First-principles data

Si5C3 (P-43m) by PET-OMAD-S (machine-learned potential) => unit-cell volume (8 atoms) 100.1 Å³
Pd15InBi4 (P4/mmm) by r2SCAN => unit-cell volume 339.6 Å³, number of atoms in the cell 20, volume per atom 16.98 Å³
vacancy-ordered double perovskite Cl6PdRb2 by PBE => unit-cell volume (36 atoms) 1055 Å³
Cr2NRbTe2 (Pmm2) by r²SCAN+rVV10 => unit-cell volume (6 atoms) 136.9 Å³, volume per atom 22.81 Å³
O3SrZn2 (Immm) by r2SCAN => unit-cell volume (12 atoms) 148.6 Å³, volume per atom 12.38 Å³
CsAcMo2O8 (P-3m1) by HSE06 => unit-cell volume 291.4 Å³, number of atoms in the cell 12
1T-S2Ta by r²SCAN+rVV10 => unit-cell volume (Z = 1) 58.56 Å³
Al2NP (R3m) by PBEsol => unit-cell volume (hexagonal axes, Z = 3) 179.3 Å³
OTa3V (Cm) by r2SCAN => unit-cell volume (Z = 2) 145.7 Å³, volume per atom 14.57 Å³
Br4Cl2HfZr (C2/m) by r²SCAN+rVV10 => unit-cell volume 463.5 Å³, number of atoms in the cell 16, volume per atom 28.97 Å³
Cd2SSe (Amm2) by rev-vdW-DF2 => unit-cell volume 188.7 Å³, number of formula units Z 2, volume per atom 23.59 Å³
CCrNi (Pc) by r2SCAN => unit-cell volume 231.1 Å³, number of atoms in the cell 24, volume per atom 9.630 Å³
Lu3NbOs4 (Im-3m) by r²SCAN+rVV10 => unit-cell volume 277.9 Å³, number of atoms in the cell 16, volume per atom 17.37 Å³
S6SnTaV (Cm) by rev-vdW-DF2 => unit-cell volume 360.5 Å³, number of formula units Z 2
Cd2OSe (I-42d) by HSE06 => unit-cell volume (Z = 4) 348.8 Å³, volume per atom 21.80 Å³
As2Mg (Pna2_1) by WC => unit-cell volume (Z = 4) 325.1 Å³